Computed values

r2SCAN gives EuCu (No. 62) an electric field gradient V_zz at Eu of 7.18 ×10²¹ V/m², a europium electric field gradient (EFG) asymmetry parameter of 0.96, a Eu quadrupolar coupling constant C_Q (absolute value) of 157 MHz, a highest pure quadrupole resonance frequency of europium of 41.7 MHz, an electric field gradient V_zz at Cu of -3.60 ×10²¹ V/m² and a copper electric field gradient (EFG) asymmetry parameter of 0.97.
r2SCAN+rVV10 with HSE06 band edges gives Se on Sb's site in RbSb2 (C2/m) (site 4i at 0.43 0 0.18) a ZPL energy for electron capture by the 0 charge state of 0.51 eV, a structural relaxation energy after a defect of charge 0 captures an electron of 0.42 eV, a mean energy of the phonons coupled to electron capture by a center of charge 0 of 9 meV, a lower bound on the HR factor for electron capture at charge 0 of 44.1 and a classical electron capture barrier for charge state 0 of 0.01 eV.
r2SCAN with HSE06 band edges gives an O substitutional on As in ordered ZnSnAs₀.₅P₁.₅ (No. 5) a ZPL energy for electron capture by the 0 charge state of 0.78 eV, a structural relaxation energy after a defect of charge 0 captures an electron of 0.53 eV, a mean energy of the phonons coupled to electron capture by a center of charge 0 of 14 meV, a lower bound on the HR factor for electron capture at charge 0 of 37.9 and a classical electron capture barrier for charge state 0 of 0.03 eV.
r2SCAN gives Y2Cu4GaGe3 (P-4m2) a density of states at the Fermi energy of 0.31 per eV per atom.
r2SCAN+rVV10 gives Tl₂HgGeTe₄ (No. 121) an electric field gradient V_zz at Tl of -8.05 ×10²¹ V/m², an electric field gradient V_zz at Ge of 0.26 ×10²¹ V/m², a germanium electric field gradient (EFG) asymmetry parameter of 0.00, a Ge quadrupolar coupling constant C_Q (absolute value) of 1.21 MHz and a highest pure quadrupole resonance frequency of germanium of 0.202 MHz.
PET-OMAD-S (machine-learned potential) gives Cd₆SnO₈ (No. 225) a lowest optical phonon frequency at Γ (imaginary shown as negative) of 64.08 cm⁻¹, a lattice thermal conductivity (κ_xx + κ_yy + κ_zz)/3 at 300 K of 3.705 W m-1 K-1 and an isotopically pure lattice thermal conductivity κ_pure at 300 K, averaged over x, y and z of 3.727 W m-1 K-1.
r2SCAN predicts that HoNiBi (No. 216) has an ε_∞ of 19.9, an ε_ionic of 2.86, an index of refraction (n) of 4.46, a birefringence Δn of 0.000, a reflectivity below the band gap of 0.401 and a high-frequency polarizability α_∞ of 13.5 Å³ per formula unit.
r2SCAN+rVV10 predicts that zirconium diboride (10-11) [P6/mmm]/AlInP₂(112) [P-4m2] [zincblende (110)] has a shortest interfacial contact distance of 1.96 Å and an interfacial dipole energy of -0.31 eV.
PBEsol gives double perovskite Ca₃WO₆ (uniaxial [100] strain of +2.4%, laterally clamped) a strong-absorption edge at α = 10 × 10⁴ cm⁻¹ of 3.581 eV, a R at 589 nm of 16.43 %, a refractive index n (λ = 589 nm) of 2.364, an Im(ñ) at 589 nm of 0.000, a refractive index n (λ = 193 nm) of 2.052 and an Im(ñ) at 193 nm of 0.326.
r2SCAN predicts that Pd₄Pt₄Bi (No. 139) (remark: metallic, and in good metals electrons carry most of the heat) has a bulk modulus divided by modulus of rigidity of 4.28, a longitudinal wave velocity of 3.96 km s⁻¹, a sound velocity v_T (shear mode) of 1.67 km s⁻¹, a Debye-averaged speed of sound of 1.89 km s⁻¹, a Debye temp. of 224 K and a κ_L,min of 0.64 W m-1 K-1.
r2SCAN+rVV10 predicts that the (100) surface plane of La₂NiSb (No. 62) (top layer Sb, then La and Ni) has a γ_surf of 1.16 J/m².
HSE06 gives Sr₂V₃O₉ (No. 9) a theoretical direct gap E_g^dir of 3.24 eV, a ρ of 4.21 g/cc and a signed distance to the hull of all other phases (positive above) of 0 meV/atom.
r2SCAN predicts that the (10-12) surface plane of 2H delafossite CuInO₂ (top layer O, then CuO, from the bulk band edges) has a CBM depth below vacuum of 4.31 eV.
r2SCAN predicts that Sc₂Zn₁₅Al₂ (No. 166) has a theoretical band gap E_g of 0.00 eV.
r2SCAN+rVV10 gives LiC₃O₃N₃H₃Cl (No. 160) an electric field gradient V_zz at O of -14.1 ×10²¹ V/m², an oxygen electric field gradient (EFG) asymmetry parameter of 0.54, an O quadrupolar coupling constant C_Q (absolute value) of 8.70 MHz, a highest pure quadrupole resonance frequency of oxygen of 2.48 MHz, an electric field gradient V_zz at N of -6.72 ×10²¹ V/m² and a nitrogen electric field gradient (EFG) asymmetry parameter of 0.50.
r2SCAN+U gives Rb₂LiPuCl₆ (No. 225) a shortest Li–Cl bond length of 2.55 Å, a shortest Pu–Cl bond length of 2.70 Å and a shortest Rb–Cl bond length of 3.71 Å.
PET-MAD-S 1.6 (machine-learned potential) predicts that CaZnGe (No. 129) has an E_f of -0.58 eV atom⁻¹.
r2SCAN+rVV10 gives glassy Zr₀.₇₆Hf₀.₁₄Ta₀.₁O₂.₀₅ (remark: a learned potential made the glass) an average Hf Born effective charge Z* of 5.07 e, an average O Born effective charge Z* of -2.57 e, an average Ta Born effective charge Z* of 6.01 e and an average Zr Born effective charge Z* of 5.21 e.
r2SCAN+rVV10 predicts that glassy silicon aluminum oxynitride (Al/(Si+Al) = 0.25, N/(N+O) = 0.49) (remark: a learned potential made the glass) has a mass density of 2.842 g/cc, a Young modulus of 169.298 GPa, a mean cation coordination number of 4.046, an average nearest-neighbor bond length of 1.727 Å and a formation energy per atom (E_form) of -2.004 eV atom⁻¹.
r2SCAN+D3(BJ) gives Sn2ReWS6Se2 (Cm) an E_f of -0.33 eV atom⁻¹.
r2SCAN predicts that MgNiZn₁₁ (No. 12) has an avg. Bader vol. (Mg) of 6.8 Å^3, an avg. Bader vol. (Ni) of 14.0 Å^3 and an avg. Bader vol. (Zn) of 15.2 Å^3.
r2SCAN gives ordered Hf₀.₈Zr₀.₂Zn (No. 123) a mean net atomic charge of Hf from Bader analysis of 1.07 e, a mean net atomic charge of Zr from Bader analysis of 1.08 e and a mean net atomic charge of Zn from Bader analysis of -1.07 e.
PBEsol predicts that the (110) surface plane of ordered TiIn₀.₈Ga₀.₂ (No. 123) (4.1 Å slab) has an average DOS within approximately ±0.2 eV of the Fermi level of 2.295 states/eV per atom.
r2SCAN gives V2Ga5 (P4/mbm) a rigidity modulus of 85 GPa and a Young modulus of 201 GPa.
r2SCAN gives Ni₆IrZn₃Ga₂ (No. 1) a total magnetic moment per atom of 0.00 Bohr magnetons per atom.
r2SCAN gives Ti2NiPtCu2Al2 (P-4m2) an avg. Bader vol. (Ti) of 9.6 Å^3, an avg. Bader vol. (Ni) of 18.3 Å^3, an avg. Bader vol. (Pt) of 25.5 Å^3, an avg. Bader vol. (Cu) of 15.2 Å^3 and an avg. Bader vol. (Al) of 7.7 Å^3.
r2SCAN+U gives ordered Ba₀.₂₅Sr₀.₇₅MnO₃ (No. 187) a site magnetic moment (max.) of 2.54 Bohr magnetons, a saturation magnetization of 0.00 T and an energetic preference for ferromagnetism over the lowest-lying alternative ordering of -67 meV per magnetic atom.
r2SCAN gives dilute-limit Ti incorporation in type-I clathrate Ba₄Si₂₃ (remark: it replaces Si) a solution enthalpy at the solid solubility limit of 1.62 eV, a volume change ΔV of 11.5 Å³ per solute atom and a solute magnetic moment of 1.0 Bohr magnetons.
r2SCAN gives K₂Cu(SeO₃)₂ (No. 12) a hole eff. mass (6° from a) of 3.0 m0, a hole effective mass along b of 6.6 m0 and a m_h at 6° to the (001) plane normal of 16 m0.
PBEsol predicts that Cu₄ZrS₄ (No. 121) has a lowest optical phonon frequency at Γ (imaginary shown as negative) of 65.19 cm⁻¹, a mean clamped-ion dielectric constant of 9.234, a static refractive index n(0) averaged over directions of 3.039 and a Δn (n_e − n_o) of -0.039.
r2SCAN with HSE06 band edges predicts that the interface between rhodium monotelluride and SiGe(001) (remark: this method failed its lab check) has an n-type Schottky barrier of 0.77 eV and a p-type Schottky barrier of 0.27 eV.
r2SCAN+rVV10 gives C₁₆H₈Cl₂N₆NiO₄ (No. 2) a bulk modulus B of 32 GPa.